Computed values

Within r2SCAN+rVV10, Cu2TiF8 [C2/m] is found to have an enthalpy of formation of -2.60 eV per atom.

Sn_{In} in cubic YInF₆ [Fm3̄m] was studied in hybrid DFT (HSE06), where its (+1/-1) thermodynamic transition level above the valence band edge equals 6.19 eV and its (+1/-1) thermodynamic transition level below the conduction band edge equals 2.11 eV.

Within DFT (r2SCAN), monoclinic Li₂CuO₂F [C2/m] is found to have a m_h* (∥ a) of 1.5 m₀ and a m_h* (∥ b) of 2.2 m₀.

Within DFT (r2SCAN), Ta3Nb4N8 [P-6m2] is found to have an enthalpy of formation of -1.17 eV per atom.

Within DFT (r2SCAN), tetragonal Sc₂Ge [P4/nmm] is found to have a C_abs/V of a small sphere in water (400–700 nm) of 15 μm²/μm³ and a C_abs/V of a small sphere in water (700–1350 nm) of 4.4 μm²/μm³.

FeNi9Pt2 [P4/mmm] was studied in DFT (r2SCAN), where its Fe–Ni nearest-neighbor distance equals 2.47 angstrom, its nearest-neighbour Ni–Ni distance equals 2.47 angstrom and its Ni–Pt nearest-neighbor distance equals 2.54 angstrom.

amorphous In69Ge17Al14 oxide was studied in DFT (r2SCAN) (remark: a learned potential made the glass), where its DC dielectric constant equals 13.791.

tetragonal Ca₂FeIr₃Ge₄ [P4̄m2] was studied in DFT (r2SCAN), where its Fe spin moment magnitude (with SOC) equals 2.69 μ_B.